First-principles data

| Crystal | Space group | Case | Method | ZPL for capture of a valence-band hole (initial charge state -1) [eV] | Reorganization energy for hole capture by the q = -1 defect [eV] | Average phonon energy for hole capture in charge state -1 [meV] | Lower-bound estimate of the Huang–Rhys parameter S for hole trapping in charge state -1 | Classical NMP hole-capture barrier (initial charge state -1) [eV] | PL peak position for radiative hole capture by the -1 charge state [eV] |
|---|---|---|---|---|---|---|---|---|---|
| Mg1 Se3 Zn2 | Cc | F-for-Se substitution (F$_{Se}$), Wyckoff site 4a, x = 0.37, y = 0.41, z = 0.12 | r2SCAN with HSE06 band edges | 1.70 | 0.77 | 19 | 40.5 | 0.28 | 0.93 |